Computed values

We ran r2SCAN on the potassium silver chloride K5AgCl6 (C2/m) and found that its r2SCAN gap without the coupling is 3.95 eV.
When conduction-band electrons in ordered Hf0.5Zr0.5S3 (Pm) is calculated with r2SCAN + SOC, the Seebeck coefficient at 900 K (doping 1e+18 per cm³) is -657 μV/K, the Seebeck coefficient at 900 K (doping 1e+19 per cm³) is -461 μV/K, the Seebeck coefficient at 900 K (doping 1e+20 per cm³) is -266 μV/K and the Seebeck coefficient at 900 K (doping 1e+21 per cm³) is -117 μV/K.
We ran HSE06 on the copper iron sulfide Cu3FeS4 (I-42m) and found that its largest spin moment on one atom is 3.520 μB.
We ran r2SCAN on Ba3Sr2Pd (Immm) and found that its bulk modulus is 12 GPa.
We ran r2SCAN on the calcium ruthenium oxide CaRuO4 (P-1) (T = 600 K) and found that its frequency below which heat is carried in 100 nm grains (50%) is 75 cm-1 and its frequency below which heat is carried in 100 nm grains (90%) is 298 cm-1.
When Nb on Al's site in α-Al2O3 (R-3c) is calculated with HSE06, the zero phonon line (hole capture at charge 0) is 4.55 eV, the relaxation energy (hole capture at charge 0) is 1.12 eV, the mean phonon energy (hole capture at charge 0) is 93 meV, the lower bound on the Huang Rhys factor (hole capture at charge 0) is 12.0, the classical barrier to nonradiative capture (hole capture at charge 0) is 2.63 eV and the emission peak if radiative (hole capture at charge 0) is 3.43 eV.
When TiSi3VC5 (P3m1) is calculated with r2SCAN, the density is 3.639 g/cm³, the mean distance to the nearest neighbour is 1.905 Å, the lattice constant a is 3.137 Å, the lattice constant c is 13.02 Å and the mean distance from the V site to its 4 nearest neighbours is 1.944 Å.
We ran r2SCAN+rVV10 on K2AcUS4 (P2/m) and found that its nearest neighbours (U–S) is 2.86 Å, its nearest neighbours (Ac–S) is 2.97 Å and its nearest neighbours (K–S) is 3.18 Å.
When the nickel aluminum silicide NiAl4Si (P4/mmm) (in the PtAl4Si lattice) is calculated with PBEsol+DMFT, the largest lasting moment of a d shell in the paramagnet is 0.036 μB, the largest instantaneous moment of a d shell is 0.970 μB and the mass enhancement of the quasiparticles is 1.030.
When cubic cesium strontium chloride (Pm-3m) is calculated with r2SCAN+rVV10, the electrons per atom (filled shells, Cs 5p) is 6.0, the band centre from the valence band top (filled shells, Cs 5p) is -6.12 eV, the electrons per atom (filled shells, Cl 3p) is 5.8 and the band centre from the valence band top (filled shells, Cl 3p) is -0.76 eV.
When C8H19NO8 (P-1) is calculated with r2SCAN+rVV10 shifted to the HSE06 gap, the refractive index at 589 nm (at 38° from c) is 1.56, the refractive index at 589 nm (at 33° from b) is 1.59 and the refractive index at 589 nm (at 40° from a) is 1.59.
We ran r2SCAN on Zr8Te2S (C2/m) and found that its mean Bader charge (Zr) is 0.61 e, its mean Bader charge (Te) is -1.58 e and its mean Bader charge (S) is -1.71 e.
When the cesium cadmium phosphide CsCdP (P63/mmc) is calculated with PBEsol, the formation energy is -0.34 eV/atom.
When the mercury telluride HgTe3 (Im-3m) is calculated with r2SCAN+rVV10, the spin polarisation of the current, negative for the minority spin is 0.00 %, the root-mean-square Fermi velocity is 13.51 10⁵ m/s, the lowest plasma frequency of any direction is 7.32 eV, the resistivity times mean free path is 13.1 10⁻¹⁶ Ω m², the resistivity times mean free path, along the best axis is 13.1 10⁻¹⁶ Ω m² and the resistivity times mean free path, along the worst axis is 13.1 10⁻¹⁶ Ω m².
We ran r2SCAN+rVV10 on the Hg-Sn-Bi compound HgSnBi2 (Pmmn) and found that its volume is 29.1 Å³/atom.
When the iridium indium boride Ir4InB4 (P42/n) is calculated with r2SCAN, the elastic constant (C11) is 264 GPa, the elastic constant (C12) is 197 GPa, the elastic constant (C13) is 206 GPa, the elastic constant (C33) is 411 GPa, the elastic constant (C44) is 75.7 GPa and the elastic constant (C66) is 84.1 GPa.